Compound  Space group  Theory  Sn 5s PDOS per atom integrated over occupied states  Centre of gravity of the occupied Sn 5s states with respect to the top of the valence band [eV]  Sn 5p PDOS per atom integrated over occupied states  S 3p PDOS per atom integrated over occupied states  Centre of gravity of the occupied S 3p states with respect to the top of the valence band [eV]
tetragonal Ca3SnS4  P4/mmm  DFT (r2SCAN)  1.9  -6.16  1.7  5.2  -3.61